First-principles data

Within HISS, hexagonal FeCo₄Pt in P6/mmm, no. 191 (+3% [0001]/[112̄0] shear strain) is found to have a calculated VBM–CBM gap of 0.00 eV.

orthorhombic CsCeCuS₃ in Cmcm, no. 63 was studied in r2SCAN+rVV10, where its calculated VBM–CBM gap equals 0.85 eV.

Within r²SCAN, monoclinic Ag₂AlBO₄ in Pc, no. 7 is found to have a magnetic moment of 0.00 Bohr magnetons per atom.

Within r2SCAN+rVV10 with dielectric-dependent hybrid r2SCAN band edges, a tetragonal CuGaTe₂(110)/zinc-blende ZnTe(110) junction is found to have a VBM of CuGaTe₂ relative to ZnTe of 0.62 eV.

RbLiCrCl6 in C2 was studied in HSE06, where its calculated VBM–CBM gap equals 1.27 eV.

Within r²SCAN, the (110) surface of L12 MnPt3 in Pm-3m (ending in MnPt over 2 Pt) is found to have an electron work function of 4.61 eV.

Within r²SCAN, CaIn6Sn5 in Immm is found to have an unscreened Drude plasma energy of 5.90 eV, a smallest principal Drude plasma energy ħω_p of 5.49 eV, a lowest plasmon energy of 12.00 eV, a plasmonic quality factor −ε1/ε2 at 633 nm of 1.2, a solar absorptance αs (opaque) of 16 % and a visible light transmittance of a 10 nm film of 11 %.

A v_{S} center in orthorhombic BaAu₂SnS₄ in C222₁, no. 20 (growth environment most conducive to this defect, lattice site 8c (0.21, 0.49, 0.32)) was studied in r2SCAN+rVV10 with HSE06 band edges (remark: further charges may be stable), where its formation energy at the VBM for charge state +1 equals 1.76 eV and its formation energy at the VBM for charge state 0 equals 1.36 eV.